DFT results

- Ni3 Ta1 Zn2 (P4/mmm, tetragonal): r2SCAN calculated E_gap 0.0 eV